Values from experiment

Researchers measured Zr70Pd30 (amorphous, metallic glass) and found that its Sommerfeld coefficient is 5.7 ×10⁻⁴ k_B/K per atom.
When Zr65Cu35 (amorphous, metallic glass) is measured, the Sommerfeld coefficient is 4.7 ×10⁻⁴ k_B/K per atom.
Researchers measured Fe80Co10Zr10 (amorphous, includes extra magnetic contribution) and found that its Sommerfeld coefficient is 12.7 ×10⁻⁴ k_B/K per atom.
Researchers measured Ni76.41Al23.59 (Pm-3m, Cu3Au type, zero field, linear C/T vs T^2) and found that its Sommerfeld coefficient is 9.71 ×10⁻⁴ k_B/K per atom.
When Al63Cu25Fe12 (icosahedral quasicrystal, Mackay-type) is measured, the Sommerfeld coefficient is 0.31 ×10⁻⁴ k_B/K per atom.
Researchers measured La80Ga20 (amorphous, metallic glass) and found that its Sommerfeld coefficient is 7.3 ×10⁻⁴ k_B/K per atom.
When Ca60Al40 (amorphous) is measured, the Sommerfeld coefficient is 2.01 ×10⁻⁴ k_B/K per atom.
When Al70Pd20Re10 (icosahedral quasicrystal) is measured, the Sommerfeld coefficient is 0.26 ×10⁻⁴ k_B/K per atom.
When Fe88Y12 (amorphous, total linear term, includes large magnetic excitation contribution) is measured, the Sommerfeld coefficient is 26 ×10⁻⁴ k_B/K per atom.